DFT results

compound  symmetry  case  theory  result
L12 ScIr3  Pm-3m  (111) surface, 9.0 Å film  GGA-PBE  near-Fermi-level density of states (DOS, window half-width ≈ 0.2 eV) 0.988 states/eV per atom
tetragonal Co2Mn3S4Br2  P-4m2, #115  -  r2SCAN+rVV10  largest site-resolved magnetic moment 4.13 μB; spontaneous magnetization 0.00 T; energy advantage of parallel spin alignment over the best alternative arrangement -200 meV per magnetic atom